First-principles data

crystal & space group & theory & remark & result \\
\hline
AlMo$_3$Nb$_3$Rh & Pmm2, #25 & DFT-LDA & - & cell volume V 124.4 Å³; number of atoms in the cell 8 \\
wurtzite AlP & P63mc & GFN1-xTB (tight binding) & - & unit cell volume 86.02 Å³; number of atoms in the cell 4 \\
rocksalt MgS & - & DFT (PBE) & - & unit-cell volume (8 atoms) 145.9 Å³ \\
AlCuIrPd & F$\bar{4}$3m, #216 & SOGGA11 & - & unit cell volume 220.5 Å³; number of atoms in the cell 16 \\
GeHf$_2$N$_4$ & Fddd, #70 & r2SCAN meta-GGA & - & cell volume 684.9 Å³; number of atoms in the cell 56 \\
ordered Ta$_{0.5}$Nb$_{0.5}$Ru & P4/mmm, #123 & DFT (PBE) & - & unit cell volume (4 atoms) 64.38 Å³ \\
Cu$_3$Hg$_2$Pd & P$\bar{3}$m1, #164 & HSEsol+SOC & - & cell volume 87.81 Å³; number of atoms in the cell 6 \\
CaPbTi2O6 & Imm2 & DFT (PBE) & - & conventional cell volume 244.8 Å³; number of formula units Z 2 \\
AlLi$_2$Pt & F$\bar{4}$3m, #216 & PET-MAD-S 1.6 (machine-learned potential) & - & unit cell volume 217.5 Å³; number of formula units Z 4; volume per atom 13.59 Å³ \\
AlMn$_2$Zn & P4/mmm, #123 & HSE06 hybrid DFT & doubtful & unit cell volume (Z = 1) 62.15 Å³; volume per atom 15.54 Å³ \\
Ga$_4$Ni$_4$Pr$_3$ & I$\bar{4}$3m, #217 & r2SCAN meta-GGA & - & unit cell volume (Z = 2) 407.9 Å³ \\
Cd$_2$ORb$_2$Se$_2$ & P$\bar{1}$, #2 & HSE06 hybrid DFT & - & conventional cell volume (Z = 1) 194.3 Å³ \\
AuBO$_2$ & P2$_1$, #4 & r2SCAN meta-GGA & - & cell volume 1002 Å³; number of formula units Z 20 \\
ordered CdSe$_{0.5}$Te$_{0.5}$ & R3m, #160 & DFT (PBEsol) & - & unit cell volume (hexagonal axes, 12 atoms) 373.9 Å³ \\
CHf$_2$S$_2$ & I4/mmm, #139 & rVV10 & - & unit cell volume (10 atoms) 207.3 Å³; volume per atom 20.73 Å³ \\
Bi$_3$LaS$_6$ & P2$_1$/m, #11 & r2SCAN+rVV10 & - & cell volume V (20 atoms) 519.2 Å³ \\
α-Bi$_2$Mg$_3$ & P$\bar{3}$m1, #164 & r2SCAN meta-GGA & - & volume of the conventional unit cell 139.6 Å³; number of atoms in the cell 5 \\
B$_4$Ta$_5$Zn & P4/m, #83 & DFT (PBE) & - & cell volume 123.0 Å³; number of atoms in the cell 10; volume per atom 12.30 Å³ \\
C$_8$Nb$_2$Sc$_2$TiZr$_3$ & C2/m, #12 & r2SCAN meta-GGA & - & unit cell volume 384.9 Å³; number of formula units Z 2 \\
CuRh & P$\bar{6}$m2, #187 & DFT (PBEsol) & - & unit cell volume (2 atoms) 25.42 Å³ \\
BaGa$_3$In & I4mm, #107 & DFT (PBEsol) & - & conventional cell volume (10 atoms) 237.7 Å³; volume per atom 23.77 Å³ \\
Mn$_7$Pt$_{15}$Zn$_6$ & P$\bar{3}$m1, #164 & DFT (PBE) & - & volume of the conventional unit cell (Z = 1) 418.9 Å³ \\
CoNi$_2$Ru$_2$Si$_{10}$ & Imm2, #44 & MACE-MPA-0 (machine-learned potential) & - & conventional cell volume (30 atoms) 422.4 Å³ \\
InN$_4$ScY$_2$ & Cmmm, #65 & HSE06 hybrid DFT & - & cell volume 212.7 Å³; number of formula units Z 2 \\
AgCs$_2$F$_4$ & Cmce, #64 & BLYP & - & volume of the unit cell (28 atoms) 666.4 Å³; volume per atom 23.80 Å³ \\
SnZn3O4 & P4/mmm & DFT (PBEsol) & - & cell volume (Z = 1) 93.01 Å³; volume per atom 11.63 Å³ \\
LuO$_4$Ta & Cmc2$_1$, #36 & HSE06 hybrid DFT & - & unit cell volume 314.2 Å³; number of atoms in the cell 24 \\
NbIrGa5 & P4/mmm & DFT (PBEsol) & - & unit cell volume 113.4 Å³; number of atoms in the cell 7 \\
PbTe & Fm$\bar{3}$m, #225 & PET-OMAD-S (machine-learned potential) & - & volume of the unit cell 267.2 Å³; number of formula units Z 4 \\
C$_4$Ge$_3$Sn$_5$ & P3m1, #156 & MACE-MPA-0 (machine-learned potential) & - & cell volume V 232.8 Å³; number of formula units Z 1 \\
CsLaAs & Imm2 & DFT (PBEsol) & - & unit cell volume 409.4 Å³; number of atoms in the cell 12; volume per atom 34.12 Å³ \\
Cs3MoN3 & C2/m & r2SCAN meta-GGA & - & unit cell volume (28 atoms) 717.1 Å³ \\